DFT results

With r2SCAN+rVV10, we obtain for a LaLuO3 (001)/CaTa4O11 (10-12) junction a work of separation of 2.04 J/m², a shortest distance across of 1.97 Å and an interface dipole of -1.69 eV. With r2SCAN+rVV10, we obtain for Pd(001) on ZrO2(101) (tetragonal zirconia structure) (remark: this method failed a lab check: a work of adhesion's change between two substrates) a work of separation of 1.36 J/m², a work of adhesion (at most twice the metal's surface energy) of 1.36 J/m² and a contact angle of 110 degrees.